Calculated properties

Within DFT (r2SCAN), Co₁₅Mo₃Nb₂Pt₃Ta in P1 (remark: doubtful) is found to have a volume of the conventional unit cell of 297.8 Å³, a number of atoms in the cell of 24 and a volume per atom of 12.41 Å³. Within DFT (PBE), Cd₂MgO₃ in Cmc2₁ is found to have a volume of the conventional unit cell (Z = 4) of 366.5 Å³.